According to a photovoltaic cell's simulation (drift-diffusion, with HSE06's gap and AMSET on r2SCAN's bands), SrZnAsF (P4/nmm) has a cell efficiency under the lamp of 1.02 %, a fill factor under the lamp of 59 %, a short-circuit current per watt under the lamp of 52 mA/W and an open-circuit voltage under the lamp of 0.33 V.